First-principles data

## magnesium indate (#63)
SG4 results
conventional cell volume (28 atoms): 326.5 Å³

## SiGe7 (I-42m)
r2SCAN results
conventional cell volume (16 atoms): 359.1 Å³

## Na₂InAlSe₄ (#82)
PBEsol+D3(BJ) results
remark: doubtful: it relaxed to a cell whose proportions differ from the given one's by over 8%
conventional cell volume: 411.4 Å³
number of formula units Z: 2

## K₂Li₂HfSe₄ (#12)
PBEsol results
conventional cell volume: 423.3 Å³
number of formula units Z: 2
volume per atom: 23.52 Å³